Crystal & Space group & System & Method & Remark & Result \\
\hline
Ga5AlN6 & #21 & neutral missing Ga atom (site 1 of 3), 24-atom supercell & DFT (LDA) & doubtful: the cell, or its vacuum, may be too small for this result & net spin moment of the cell 0.500 μB; largest spin moment on one atom 0.167 μB \\
ordered Mg0.5Zn0.5Te & #31 & - & hybrid DFT (HSE06) & - & longest distance from Zn to its first shell of neighbours 2.685 Å \\
InV3O8 & P1 & - & r2SCAN+U & - & formation energy -2.25 eV per atom \\
RbGe2Cl5 & #63 & - & r2SCAN+rVV10 & - & formation energy -1.29 eV per atom \\
MnInAlSe4 & #82 & - & r2SCAN+SOC & - & magnetic anisotropy constant 0.040 MJ/m³; magnetic anisotropy energy 0.047 meV per magnetic atom \\
UPdGe & #62 & (101) surface plane, outermost layer PdGe, subsurface U2PdGe & DFT (r2SCAN) & - & moment within spheres of topmost atoms (U) 2.52 μB \\
Mg6CdZnO8 & #123 & - & DFT (r2SCAN) & - & density 4.69 g/cm³; energy above competing phases 79 meV/atom; cohesive energy 4.73 eV/atom \\
Sr2ZrPbO6 & #146 & - & DFT-PBEsol & - & elastic constant C44 54.19 GPa; highest zone-centre vibration of the computed cell 712.0 cm⁻¹; Poisson's ratio (Hill average) 0.307; longitudinal speed of sound in a polycrystal 5.614 km/s; transverse speed of sound in a polycrystal 2.965 km/s; elastic Debye temperature 407.3 K \\